When Pd2Al3Sn (Pn-3m) is calculated with PBEsol, the N(E) within ~0.4 eV of EF is 0.350 states/eV per atom, the GH is 40.28 GPa, the polycrystalline Young's modulus (Hill) is 108.4 GPa, the maximum zone-centre phonon frequency ω_max of the modelled cell is 273.0 cm⁻¹, the νH is 0.345 and the longitudinal sound velocity vl (polycrystalline) is 5.215 km s⁻¹.
When ordered Ti2Mo0.5W0.5Al3 (C2/m) is calculated with HSE06 (remark: without LO-TO splitting), the top zone-centre optical mode is 357 cm⁻¹.
We ran HSE06 on the (10-11) facet of In6WO12 (R-3) (InO2 termination above In, from the bulk band edges) and found that its surface electron affinity (EA) is 4.23 eV.
We ran r2SCAN on Ca2SnGe (P21/m) and found that its main component Vzz of the EFG tensor at Sn is -19.8 ×10²¹ V/m², its EFG asymmetry (Sn) is 0.61, its main component Vzz of the EFG tensor at Ge is -10.2 ×10²¹ V/m², its EFG asymmetry (Ge) is 0.27, its magnitude of CQ(Ge) is 48.5 MHz and its highest Ge NQR frequency is 8.04 MHz.